We ran rev-vdW-DF2 on TlSiS3 in #162 and found that its cell volume (10 atoms) is 229.7 Å³. We ran PBEsol on Cs2GeF2Br3Cl in Fmm2 and found that its unit cell volume is 1098 Å³ and its number of atoms in the cell is 36. When TiSnSe4 in C2/m is calculated with rVV10, the cell volume V (24 atoms) is 600.0 Å³. When AgF3 in #182 is calculated with MACE-MPA-0 (machine-learned potential), the conventional cell volume is 117.3 Å³ and the number of atoms in the cell is 8.